Computed values

formula  space group  theory  deformation potential Ξ of the conduction band [eV]
cubic CdLa2O4  Fd-3m, #227  strained cells' levels (r2SCAN, without spin-orbit coupling)  2.4